Calculated properties

With r2SCAN+rVV10, we obtain for TiZnGa2 (space group P4/mmm) a cell volume (Z = 1) of 58.76 Å³ and a volume per atom of 14.69 Å³. Calculations on GaAlSb2 (space group R3m) with vdW-DF yield a cell volume V (hexagonal axes) of 383.1 Å³ and a number of formula units Z of 3. With r2SCAN+rVV10, we obtain for PbF4 (space group I4/mmm) a cell volume (Z = 2) of 141.6 Å³. Calculations on TiCoAgAl intermetallic (space group I4̄m2) with r2SCAN+rVV10 yield a cell volume V (Z = 2) of 113.5 Å³.